First-principles data

* indium trifluoride in No. 167, +1.5% biaxial strain in the (0001) plane: PBEsol lowest optical phonon at the zone centre (negative if imaginary) 104.1 cm⁻¹, mean electronic relative permittivity 2.318, long-wavelength refractive index (mean over directions) 1.523, birefringence (extraordinary less ordinary index) 0.012 [experiment: unstrained InF3 (R-3c): refractive index 1.453 (at 589 nm)]
* V3Zn in No. 223: PBEsol lowest optical phonon at the zone centre (negative if imaginary) 115.7 cm⁻¹
* CdMg3O4 in No. 166: PBEsol lowest optical phonon at the zone centre (negative if imaginary) 107.4 cm⁻¹
* Mg2CdZn2S5 in No. 119, +1.5% biaxial strain in the (001) plane: PBEsol lowest optical phonon at the zone centre (negative if imaginary) 47.67 cm⁻¹, mean electronic relative permittivity 5.268, long-wavelength refractive index (mean over directions) 2.295, birefringence (extraordinary less ordinary index) -0.043
* MoMnFeAl in No. 99: r2SCAN lowest optical phonon at the zone centre (negative if imaginary) 154.1 cm⁻¹
* Y2PdAg in No. 38: HSE06 lowest optical phonon at the zone centre (negative if imaginary) 85.04 cm⁻¹
* ZrSHCl in R3m, +2.4% uniaxial strain along [1-100], other dimensions held: PET-OMat-S+D3(BJ) (machine-learned potential) lowest optical phonon at the zone centre (negative if imaginary) 177.1 cm⁻¹
* AlScN2 in P-4m2: PBEsol lowest optical phonon at the zone centre (negative if imaginary) 268.6 cm⁻¹, mean lattice thermal conductivity at 300 K 82.18 W/(m K), lattice thermal conductivity across the c axis at 300 K 94.73 W/(m K), mean lattice thermal conductivity at 300 K with a single isotope of each element 82.24 W/(m K)
* MnBi2AlO6 in No. 146: MACE-MPA-0 (machine-learned potential) lowest optical phonon at the zone centre (negative if imaginary) -235.4 cm⁻¹
* Ti5Ru in No. 65: HISS lowest optical phonon at the zone centre (negative if imaginary) 119.6 cm⁻¹
* Hf4CN in No. 65: HSE06 lowest optical phonon at the zone centre (negative if imaginary) 53.21 cm⁻¹
* LaEuPo2 in No. 123: HSE06 lowest optical phonon at the zone centre (negative if imaginary) 37.89 cm⁻¹
* SnTiTe4 in No. 10, at 1.5 GPa: HSE06+D3(BJ) lowest optical phonon at the zone centre (negative if imaginary) 50.37 cm⁻¹
* NaAsTe2 in No. 160: PBEsol lowest optical phonon at the zone centre (negative if imaginary) 99.70 cm⁻¹
* GdCuOSe in No. 129, +0.75% uniaxial strain along [100]: r2SCAN lowest optical phonon at the zone centre (negative if imaginary) 53.78 cm⁻¹
* BeCdZn2S4 in No. 160, -1.5% biaxial strain in the (0001) plane: PBEsol lowest optical phonon at the zone centre (negative if imaginary) 40.67 cm⁻¹, mean electronic relative permittivity 6.073, long-wavelength refractive index (mean over directions) 2.464, birefringence (extraordinary less ordinary index) 0.085
* NbAgCu4 in No. 216: PET-OMat-S (machine-learned potential) lowest optical phonon at the zone centre (negative if imaginary) 91.16 cm⁻¹
* Sr2RuGa in No. 160, +0.75% biaxial strain in the (0001) plane: r2SCAN lowest optical phonon at the zone centre (negative if imaginary) 71.48 cm⁻¹
* ScMnAsO in No. 129, +1% biaxial strain in the (001) plane: r2SCAN lowest optical phonon at the zone centre (negative if imaginary) 36.85 cm⁻¹
* BeCdSn2As4 in No. 82: LDA lowest optical phonon at the zone centre (negative if imaginary) 58.64 cm⁻¹
* Al3B2As5 in No. 160: PBEsol lowest optical phonon at the zone centre (negative if imaginary) 49.71 cm⁻¹, mean lattice thermal conductivity at 300 K 31.41 W/(m K), lattice thermal conductivity across the c axis at 300 K 36.78 W/(m K), mean lattice thermal conductivity at 300 K with a single isotope of each element 31.67 W/(m K)
* chalcopyrite CuAlSe2 in I-42d: rVV10 lowest optical phonon at the zone centre (negative if imaginary) 58.25 cm⁻¹, mean lattice thermal conductivity at 300 K 4.447 W/(m K), lattice thermal conductivity across the c axis at 300 K 4.307 W/(m K), lattice thermal conductivity along the c axis at 300 K 4.728 W/(m K), mean lattice thermal conductivity at 300 K with a single isotope of each element 4.481 W/(m K)
* NaCa2PO in P4/mmm: PBEsol lowest optical phonon at the zone centre (negative if imaginary) 88.49 cm⁻¹
* Li2BeSn in No. 216: LDA lowest optical phonon at the zone centre (negative if imaginary) 266.0 cm⁻¹
* gamma-caesium lead iodide in No. 62, -2.4% uniaxial strain along [100]: CHGNet 0.3.0+D3(BJ) (machine-learned potential) lowest optical phonon at the zone centre (negative if imaginary) 13.46 cm⁻¹
* In3As2Sb in Pmn21: PBEsol (remark: metallic, and in good metals electrons carry most of the heat; the lattice part leaves out scattering by electrons, so may be too high) lowest optical phonon at the zone centre (negative if imaginary) 33.26 cm⁻¹, mean lattice thermal conductivity at 300 K 9.345 W/(m K), mean lattice thermal conductivity at 300 K with a single isotope of each element 9.363 W/(m K)
* HgZnTe2 in R3m: Stillinger-Weber (force field) lowest optical phonon at the zone centre (negative if imaginary) 28.99 cm⁻¹
* Ti5Pd in No. 65: PET-OMAD-S (machine-learned potential) lowest optical phonon at the zone centre (negative if imaginary) 59.78 cm⁻¹
* Al3TiRh4 in P4/mmm, on the lattice of Mg3TiRh4: PET-OMat-S (machine-learned potential) lowest optical phonon at the zone centre (negative if imaginary) 101.2 cm⁻¹
* Mg2HgZn5Se8 in P3m1, -1.5% uniaxial strain along [11-20]: PBEsol lowest optical phonon at the zone centre (negative if imaginary) 15.13 cm⁻¹
* silver(I) hexafluoroantimonate in No. 148: PBEsol (remark: doubtful) lowest optical phonon at the zone centre (negative if imaginary) 50.60 cm⁻¹
* LaPd4Zn in No. 65, -4.5% biaxial strain in the (100) plane, other dimensions held: HSE06 lowest optical phonon at the zone centre (negative if imaginary) 43.44 cm⁻¹